{"formula": "VPdNi", "sg": "P-6m2", "xc": "PET-OMat-S (machine-learned potential)", "conventional cell volume [Å³]": 39.20, "number of atoms in the cell": 3}
{"formula": "PbSiCSn", "sg": "P3m1", "xc": "rev-vdW-DF2", "conventional cell volume (8 atoms) [Å³]": 167.7}
{"formula": "hexagonal ordered Mo2BSn0.5Ge0.5", "sg": "P-6m2, No. 187", "xc": "r2SCAN-L", "conventional cell volume [Å³]": 115.5, "number of atoms in the cell": 8}
{"formula": "cubic ScPdZnSn", "sg": "F-43m, No. 216", "xc": "MS-PBEl", "conventional cell volume (Z = 4) [Å³]": 285.8}
{"formula": "monoclinic SrLaNiRuO6", "sg": "Cm, No. 8", "xc": "r2SCAN meta-GGA", "conventional cell volume [Å³]": 241.2, "number of formula units Z": 2}
{"formula": "B16As8P7N", "sg": "I-4", "xc": "r2SCANh", "conventional cell volume (Z = 2) [Å³]": 776.3}
{"formula": "triclinic K2B3O4F(BF4)2", "sg": "P1, No. 1", "xc": "DFT (PBE)", "conventional cell volume (20 atoms) [Å³]": 298.0, "volume per atom [Å³]": 14.90}
{"formula": "monoclinic Ba6AuGa2N", "sg": "P21/c, No. 14", "xc": "r2SCAN meta-GGA", "conventional cell volume (Z = 2) [Å³]": 762.6}